Simulation summary

Formula	Symmetry	Functional	Wavelength (dip in reflectance) [nm]	Reflectance (dip in reflectance) [%]
orthorhombic SnTaS3	Pnma	r²SCAN+rVV10	410	26
rhombohedral Sc4RuCu2Zn	R-3m	r²SCAN	650	42
La3BiO	Pm-3m	r²SCAN+rVV10	520	32
B2 SmRh	-	r²SCAN	450	40